{"compound": "Rh4BiGd3O14", "space_group": "R-3m", "method": "r²SCAN", "quadrupole coupling size (Bi) [MHz]": 85.1, "highest NQR line (Bi) [MHz]": 14.2}
{"compound": "O0.6667Hf0.3333 glass", "system": "Hf-site Ga, mean across sites", "method": "HSE06", "remark": "this method missed its lab check; a learned potential made the glass; only 1 of 6 sites gave a value", "vertical level above valence band (charge -1 to 0) [eV]": 0.04, "vertical level below conduction band (charge -1 to 0) [eV]": 5.68}
{"compound": "dittmarite-type KMgPO4·H2O (1 0 0)", "system": "O termination above H, from the bulk band edges", "method": "r²SCAN", "surface electron affinity [eV]": 0.94}
{"compound": "CrAsO4 (chromium arsenate)", "space_group": "Cmcm", "method": "r2SCAN+U", "volume [Å³/atom]": 11.1}
{"compound": "PaGeMoO6", "space_group": "P-31c", "method": "r2SCAN+U", "quadrupole coupling size (Mo) [MHz]": 0.436, "highest NQR line (Mo) [MHz]": 0.131, "field gradient Vzz (O) [×10²¹ V/m²]": 8.01, "field gradient's asymmetry (O)": 0.57, "quadrupole coupling size (O) [MHz]": 4.96, "highest NQR line (O) [MHz]": 1.41}
{"compound": "Y2Ru2Al", "space_group": "Cmce", "method": "r²SCAN", "interband ε2 (3 eV)": 15, "interband ε2 (5 eV)": 6.7}
{"compound": "Cs2Te3", "space_group": "Cmc21", "system": "Te-site N, 4a site (0, 0.28, 0.65), most favorable growth conditions for the defect", "method": "r2SCAN+rVV10 with HSE06 band edges", "formation energy with Fermi level in mid gap [eV]": 3.89}
{"compound": "Fe2Pd3", "space_group": "Cmcm", "method": "r²SCAN", "elastic constant (C11) [GPa]": 193, "elastic constant (C12) [GPa]": 160, "elastic constant (C13) [GPa]": 135, "elastic constant (C22) [GPa]": 271, "elastic constant (C23) [GPa]": 108, "elastic constant (C33) [GPa]": 289}
{"compound": "Sn2Zn2Sr", "space_group": "I4/mmm", "method": "r²SCAN", "wavelength (dip in reflectance) [nm]": 550, "reflectance (dip in reflectance) [%]": 53}
{"compound": "rock-salt tin monosulfide", "method": "HSE06 with spin–orbit coupling", "undoped Seebeck coefficient with scattering by density of states (300 K) [μV/K]": -19, "undoped Seebeck coefficient with scattering by density of states (600 K) [μV/K]": 18, "undoped Seebeck coefficient with scattering by density of states (900 K) [μV/K]": 29}
{"compound": "NiAl2O4 (nickel aluminate)", "space_group": "I41/amd", "system": "Ni-site Be, 1-in-4 replacement", "method": "PBEsol", "substitution energy [eV]": -4.28}
{"compound": "wolframite indium tantalate", "method": "r²SCAN", "isotropic shear modulus [GPa]": 76.4, "isotropic Poisson's ratio": 0.322, "elastic constant C11 [GPa]": 272, "elastic constant C12 [GPa]": 157, "elastic constant C13 [GPa]": 156, "elastic constant C44 [GPa]": 80.1}